Simulation summary

- HfTaGaC (P-3m1): PBEsol unit cell volume 119.2 Å³, number of atoms in the cell 8
- In₃O₆Y (P2/c, #13): r2SCAN unit cell volume (Z = 8) 1086 Å³